At the HSE06 level, a Mg dopant on an Y site in Cs3YP2O8 [P21] (Wyckoff site 2a, x = 0.34, y = 0.79, z = 0.34) (remark: further charges may be stable) shows an acceptor ionization energy (0/-) of 0.96 eV and a (0/-) level's depth below the conduction band minimum of 5.29 eV.